Calculated properties

Bi1 Mg2 Sb1 Sr1 [Cmcm, #63] / PET-OMAD-S (machine-learned potential) / unit cell volume 585.6 Å³ / number of formula units Z 4
GaP [R-3m] / PBE / volume of the conventional unit cell (hexagonal axes, Z = 6) 257.0 Å³
Be1 Cs2 P2 Rb2 [R-3m, #166] / r²SCAN+D4 / volume of the conventional unit cell (hexagonal axes, Z = 3) 805.3 Å³ / volume per atom 38.35 Å³
ordered Li3As0.5P0.5 [P-6m2, #187] / PBEsol / unit cell volume 120.0 Å³ / number of atoms in the cell 8
Cl6 In1 K4 Tl1 [C2/m, #12] / MS0 / volume of the unit cell 770.3 Å³ / number of atoms in the cell 24
NbCo [Pmma] / HISS / unit cell volume 55.03 Å³ / number of atoms in the cell 4
Ge1 Hf1 Te4 [Cmc2_1, #36] / r²SCAN+rVV10 / unit cell volume (Z = 4) 713.5 Å³
Hf4 S1 Se5 Te2 [Pm, #6] / rVV10 / unit cell volume 321.8 Å³ / number of formula units Z 1 / volume per atom 26.82 Å³
Be4 Cd1 S3 Se2 [R3m, #160] / PET-MAD-S 1.6 (machine-learned potential) / unit cell volume (hexagonal axes) 524.9 Å³ / number of atoms in the cell 30
Ge1 Si1 Ti2 [Pmma, #51] / PW91 / cell volume 140.9 Å³ / number of formula units Z 2
In2 S1 Te2 [P2/m, #10] / r²SCAN+D3(BJ) / unit cell volume (10 atoms) 282.6 Å³
Ge2 Se3 Sr1 [P-3m1, #164] / MS-B86bl / volume of the unit cell (Z = 1) 153.0 Å³
lanthanum titanium trioxide [R-3c, #167] / SevenNet-l3i5 (machine-learned potential) / unit cell volume (hexagonal axes) 374.1 Å³ / number of formula units Z 6
ordered AlAs0.5Sb0.5 [R3m, #160] / PBE / unit cell volume (hexagonal axes, 12 atoms) 321.0 Å³
ZrNF [Pmmn] / r2SCAN / unit-cell volume (Z = 2) 78.12 Å³ / volume per atom 13.02 Å³
Ba4NiAu [C2/m] / LDA / unit cell volume 473.0 Å³ / number of atoms in the cell 12 / volume per atom 39.42 Å³